First-principles data

F8MoNaSn2 (space group P-1) | r²SCAN+U | effective electron mass at 28° to the [11−1] direction 0.47 m_e | effective electron mass at 18° to the [1−10] direction 0.95 m_e | electron effective mass along a direction 12° from [001] 1.8 m_e
Ba2CuO4Sc (space group P4/mmm) | r²SCAN | effective mass of conduction electrons within the a–b plane 1.6 m_e | electron m* (∥ c) 1.9 m_e
MgPt3O6 (space group Cmmm) | r²SCAN | electron m* (∥ c) 1.2 m_e | conduction-band effective mass along a 3.2 m_e | electron effective mass along b 4.0 m_e
ZrNF (space group P21/c) | r²SCAN | electron m* (∥ c) 0.47 m_e | electron effective mass along b 1.3 m_e | electron effective mass perpendicular to the bc plane 17 m_e
C10H8N6O4Tl2 (space group P21/c) | r²SCAN+rVV10 | electron effective mass in a direction tilted 3 degrees from the a axis 2.4 m_e | electron effective mass along a direction 3° from the reciprocal axis c* 17 m_e | electron effective mass along b 20 m_e
K3B6O10Cl (space group R3m) | r²SCAN | effective mass of conduction electrons within the a–b plane 0.57 m_e | electron m* (∥ c) 0.52 m_e
B9Cs4Se9 (space group P-1) | r²SCAN+rVV10 | effective electron mass at 18° to the [110] direction 1.7 m_e | electron effective mass in a direction tilted 19 degrees from the a axis 3.5 m_e | electron effective mass along a direction 6° from the reciprocal axis c* 4.4 m_e
ZnS (space group P3m1) | r²SCAN | effective mass of conduction electrons within the a–b plane 0.21 m_e | electron m* (∥ c) 0.19 m_e [measured: ZnS (wurtzite, P63mc): electron mass = 0.28 m_e (in the basal plane), electron mass = 0.28 m_e (along c)]
Na3Y2InO6 (space group C2/m) | r²SCAN | electron effective mass along a direction 3° from the reciprocal axis c* 0.51 m_e | effective electron mass m*_e (⊥ to that direction) 0.41 m_e
I4MgMn (space group C2/m) | r²SCAN+U+rVV10 | electron effective mass along b 0.49 m_e
K3SbSc2Te6 (space group C2/m) | r²SCAN+rVV10 | electron effective mass along a direction 9° from the reciprocal axis c* 1.8 m_e | electron effective mass in a direction tilted 9 degrees from the a axis 2.9 m_e | electron effective mass along b 5.4 m_e
C4H6N8O4 (space group Fdd2) | r²SCAN+rVV10 | electron effective mass along b 7.2 m_e | conduction-band effective mass along a 9.4 m_e | electron m* (∥ c) 13 m_e
F6GaHgNa (space group P-31c) | r²SCAN | effective mass of conduction electrons within the a–b plane 0.62 m_e | electron m* (∥ c) 0.77 m_e
Cs2O12SnW3 (space group C2) | r²SCAN | electron effective mass along b 2.2 m_e | electron effective mass along a direction 21° from the reciprocal axis c* 3.0 m_e
Cl6Cu2Mn (space group P21/c) | r²SCAN+U | electron effective mass along b 1.6 m_e | effective electron mass at 13° to the [10−1] direction 1.8 m_e | effective electron mass at 25° to the [101] direction 4.0 m_e
AsIn (space group P42/mnm) | r²SCAN+rVV10 | effective mass of conduction electrons within the a–b plane 0.028 m_e | electron m* (∥ c) 0.029 m_e [measured: AsIn (F-43m): electron mass = 0.024 m_e (300 K); AsIn (phase not stated): electron mass = 0.023 m_e (4 K)]
Cs2O4SrTh (space group P2/m) | r²SCAN | electron effective mass along b 0.37 m_e | effective mass of electrons at an angle of 12° to the normal of the (100) plane 0.61 m_e | electron effective mass along a direction 12° from [001] 0.99 m_e
CdZnSeS (space group P3m1) | r²SCAN | effective mass of conduction electrons within the a–b plane 0.16 m_e | electron m* (∥ c) 0.15 m_e
F6PdSrZn (space group P312) | r²SCAN | effective mass of conduction electrons within the a–b plane 21 m_e | electron m* (∥ c) 16 m_e
Cs2CoBr4 (space group P21/m) | r²SCAN+U+rVV10 | electron effective mass along a direction 13° from [001] 36 m_e
AlIn3N4 (space group Cm) | r²SCAN | electron effective mass along b 0.11 m_e | effective mass of electrons at an angle of 4° to the normal of the (100) plane 0.11 m_e | electron effective mass along a direction 4° from [001] 0.13 m_e
AuCs3Te2 (space group R-3c) | r²SCAN+rVV10 | effective mass of conduction electrons within the a–b plane 0.61 m_e | electron m* (∥ c) 0.22 m_e
CeMnO6Pb2 (space group C2/m) | r²SCAN+U | electron effective mass along b 13 m_e | effective electron mass at 8° to the [10−1] direction 40 m_e
As2Ba2O8Pd (space group C2/m) | r²SCAN | electron effective mass along b 0.81 m_e | electron m* (∥ c) 24 m_e